Computed values

Compound  Space group  Method  Permittivity at 633 nm (ε1)  Permittivity at 633 nm (ε2)
La5RuZn2  Pbam  DFT-r2SCAN  -4.8  21
Ni₂Se₆Ta₉  P6̄2m  DFT-r2SCAN  4.7  14
CaC2-type lutetium dicarbide  I4/mmm  DFT-r2SCAN  -9.8  0.82
CSc₅Se₄  I4/mmm  DFT-r2SCAN  4.7  4.7
LaYIrZn  F-43m  DFT-r2SCAN  1.4  9.8
CaGeIr  Pnma  DFT-r2SCAN  1.9  15
AlSnTi₂  P4/mmm  DFT-r2SCAN  1.3  14
BaIn₂Zn₂  I4/mmm  DFT-r2SCAN  -1.8  22
Br₃Cl₂NY₄  C2/m  r2SCAN+rVV10  2.1  5.7
B₃ScV  Cmcm  DFT-r2SCAN  5.5  19
BaCaAu2  P4/mmm  DFT-r2SCAN  -3.0  4.7
Pd3Ag2Al  Cmmm  DFT-r2SCAN  -7.2  12
YZn₃  Cmcm  DFT-r2SCAN  -1.3  20
Ba6SbS2Cl3  C2/m  r2SCAN+rVV10  3.2  0.50
LaZn₂  P6̄2m  DFT-r2SCAN  -9.9  30
Ba₂Ga₃Mg₄Zn  P4̄m2  DFT-r2SCAN  -2.5  10
Au₃MgZn₃  R3̄  DFT-r2SCAN  -14  27
CoPt₆Ti  P4/mmm  DFT-r2SCAN  4.8  43
Ti5FeIr4  P4/mmm  DFT-r2SCAN  12  26
HfNa₂Se₄Sn  P2/m  r2SCAN+rVV10  12  12
L12 HgTi₃  -  DFT-r2SCAN  -4.7  21
Co₂InNb  Fm3̄m  DFT-r2SCAN  26  44
Rh₂ZnZr₂  Immm  DFT-r2SCAN  2.0  18
Nb2V2Mo3  C2/m  DFT-r2SCAN  -4.8  30
La₆NTe₅  C2/m  r2SCAN+rVV10  3.3  2.7
NbZn2Ga  P4/mmm  DFT-r2SCAN  10  15
Ir₂Rh₃V₃  Immm  DFT-r2SCAN  -0.16  49
ScZrTiAl  P4/nmm  DFT-r2SCAN  -0.36  27
KLi₆O₆Zr  R3̄m  DFT-r2SCAN  1.6  0.35
Y8IrIn2  C2/m  DFT-r2SCAN  -2.6  18
Na3Cd2IrO6  C2/m  DFT-r2SCAN  4.2  1.3
Co₂Ga₃IrZr₃  P6̄2m  DFT-r2SCAN  14  27